DFT results

DFT-r2SCAN gives rhombohedral KAgF$_2$ (No. 166) a computed band gap of 2.89 eV.
r²SCAN+D3(BJ) predicts that cubic KAgNaIrH$_6$ (No. 216) has a mean electronic relative permittivity of 4.309, a long-wavelength refractive index (mean over directions) of 2.076 and a birefringence (extraordinary less ordinary index) of 0.000.
HSE06 with spin–orbit coupling predicts that electrons in Cd5(BO3)3F (Cm) has a Seebeck coefficient at 300 K (doping 1e+18 per cm³) of -374 μV/K, a Seebeck coefficient at 300 K (doping 1e+19 per cm³) of -186 μV/K and a Seebeck coefficient at 300 K (doping 1e+20 per cm³) of -56 μV/K.
DFT-r2SCAN gives monoclinic LiZnF$_4$ (No. 14) an electron mass (at 10° from c) of 1.9 m_e, an electron mass (at 10° from the normal to the bc plane) of 5.7 m_e and an electron mass (along b) of 6.0 m_e.
DFT (LDA) gives orthorhombic YZr$_2$Ga (No. 63) (remark: doubtful: it includes the strain energy of another functional's geometry) an energy of formation of -0.33 eV/atom.
In experiments on Zr(IO3)4 (P4/n), the density is 5 g/cm³ (tetragonal, single crystal, 298 K). r²SCAN+rVV10 predicts that tetragonal Zr(IO$_3$)$_4$ (No. 85) has an energy above hull of 0.0 meV/atom, a cohesive energy of 3.66 eV/atom, a density of 5.09 g/cm³ and a formation energy with spin-orbit coupling of -0.936 eV/atom.
DFT-r2SCAN predicts that tetragonal NdMg$_2$Pd$_9$ (No. 123) has a volume of 16.2 Å³/atom.
DFT-r2SCAN gives orthorhombic U$_2$ZrS$_5$ (No. 62) (300 K) a frequency below which heat is carried in 100 nm grains (50%) of 45 cm-1 and a frequency below which heat is carried in 100 nm grains (90%) of 119 cm-1.
r²SCAN with HSE06 band edges predicts that N on W's site in WN2 (Fd-3m) (remark: further charges may be stable; From another starting structure this defect rearranged the whole cell, so a lower form exists, its energies are upper limits, and its levels may be wrong) has a unpaired electrons (charge +3) of 2 and a unpaired electrons (charge +2) of 1.
r²SCAN+rVV10 gives MnGa2Se4 (P-42m) a field gradient Vzz (Mn) of -1.79 ×10²¹ V/m², a field gradient's asymmetry (Mn) of 0.00, a quadrupole coupling size (Mn) of 14.3 MHz, a highest NQR line (Mn) of 4.28 MHz, a field gradient Vzz (Ga) of -0.66 ×10²¹ V/m² and a field gradient's asymmetry (Ga) of 0.58.
DFT-r2SCAN gives BaPt2InSn (P21/m) a nearest neighbours (Pt–Sn) of 2.70 Å, a nearest neighbours (Pt–In) of 2.76 Å and a nearest neighbours (Ba–Pt) of 3.19 Å.
DFT-r2SCAN gives cubic TaW (No. 227) an interband ε2 (3 eV) of 17 and an interband ε2 (5 eV) of 15.
DFT-HSE06 predicts that monoclinic C$_{12}$H$_{13}$BN$_8$ (No. 4) has a computed band gap of 5.16 eV.
r²SCAN+rVV10 with HSE06 band edges gives Cl on the Br site in rhombohedral Mg$_2$BrCl$_3$ (No. 166) (Δμ at the growth limit of lowest defect ΔH$_f$) a formation energy with Fermi level at valence band top (charge 0) of 0.01 eV, a formation energy with Fermi level at valence band top (charge -1) of 7.31 eV and a formation energy with Fermi level at valence band top (charge -2) of 13.96 eV.
r²SCAN with HSE06 band edges predicts that Li on the Pr site in monoclinic LiPrO$_2$ (No. 14) (remark: further charges may be stable) has an emission width at 300 K (electron capture at charge -1) of 0.65 eV.
DFT-HSE06 gives a Cr-on-Ga substitution in orthorhombic GaTeCl (No. 58) a transition level above valence band (0/-1) of 1.40 eV, a transition level below conduction band (0/-1) of 1.62 eV, a transition level above valence band (-1/-3) of 2.85 eV and a transition level below conduction band (-1/-3) of 0.18 eV.
DFT-r2SCAN predicts that tetragonal LaCoRhSi$_2$ (No. 119) has an energy of formation of -0.87 eV/atom.
DFT-r2SCAN predicts that rhombohedral HfZrN$_2$ (No. 166) has a shear modulus of 161 GPa, a Young's modulus of 404 GPa, a Poisson ratio of 0.25, a density of 10.4 g/cm³, a hydrostatic bulk modulus of 270 GPa and a universal anisotropy index of 0.45.
DFT-HSE06 predicts that a defect pair of a Zn-on-Ga substitution and a Zr-on-Ga substitution in beta-Ga$_2$O$_3$ has a transition level above valence band (+1/0) of 0.60 eV and a transition level below conduction band (+1/0) of 3.58 eV.
DFT-r2SCAN gives Li2Ti2CoRhSi2 (P-4m2) a hole mass (in the ab plane) of 1.4 m_e and a hole mass (along c) of 5.5 m_e.
DFT-HSE06 gives Sc4CuAuAg6 (I4mm) a volume of 18.4 Å³/atom.
HSE06 with spin–orbit coupling predicts that p-type transport in monoclinic BaV$_2$O$_6$ (No. 12) (remark: The holes are so heavy that they may hop rather than move in bands, which the calculation assumes) has a Seebeck coefficient at 300 K (doping 1e+18 per cm³) of 806 μV/K, a Seebeck coefficient at 300 K (doping 1e+19 per cm³) of 608 μV/K, a Seebeck coefficient at 300 K (doping 1e+20 per cm³) of 410 μV/K and a Seebeck coefficient at 300 K (doping 1e+21 per cm³) of 214 μV/K.
vdW-DF-cx gives rhombohedral Sc$_3$CrO$_6$ (No. 148) a spin moment of Cr of 2.38 μB.
DFT-r2SCAN predicts that orthorhombic Ag$_5$Au$_6$Sb (No. 71) has a resistivity times mean free path along worst axis of 17.6 ×10⁻¹⁶ Ω m².
DFT-r2SCAN gives CsCl-type IrGa (Pm-3m) an absorption of a small sphere in water (400 to 700 nm) of 14 μm²/μm³ and an absorption of a small sphere in water (700 to 1350 nm) of 6.3 μm²/μm³.
r²SCAN+U shifted to the HSE06 gap gives rhombohedral ZnMn$_4$O$_8$ (No. 166) a refractive index at long wavelengths of 2.38, an electronic permittivity of 5.65, a refractive index at 589 nm of 2.65, a birefringence at long wavelengths of 0.352, a birefringence at 589 nm of 0.729 and an onset of direct absorption at 1 per μm of 1.77 eV.
DFT-r2SCAN gives monoclinic Au$_6$Zn$_2$Al (No. 12) a shear modulus of 27.6 GPa, a Young's modulus of 77.2 GPa, a Poisson ratio of 0.40, a density of 15 g/cm³, a hydrostatic bulk modulus of 127 GPa and a universal anisotropy index of 1.4.
r²SCAN+rVV10 gives orthorhombic Ge$_3$AsTe$_4$ (No. 44) a field gradient Vzz (As) of 6.49 ×10²¹ V/m², a field gradient's asymmetry (As) of 0.03, a quadrupole coupling size (As) of 48.8 MHz and a highest NQR line (As) of 24.4 MHz.
DFT-HSE06 gives (CS2)(S12) (R-3m) a computed band gap of 3.34 eV.
HSEsol gives monoclinic Cu$_2$SiSe$_3$ (No. 9) a computed band gap of 1.52 eV.
DFT-PBEsol predicts that rhombohedral Hf$_2$GaC (No. 166) (+1.5% strain along [11$\bar{2}$0], no Poisson relaxation) has a lowest optical phonon at the zone centre (negative if imaginary) of 114.5 cm⁻¹.
DFT-r2SCAN gives rhombohedral PdSiF$_6$ (No. 148) a nearest neighbours (Si–F) of 1.69 Å and a nearest neighbours (Pd–F) of 2.18 Å.